Computed values

We ran PBEsol on the Pd-Ag-Cu-In compound Pd2AgCu2In (space group P-6m2, no. 187) (P = 8 GPa) and found that its volume is 14 Å³/atom.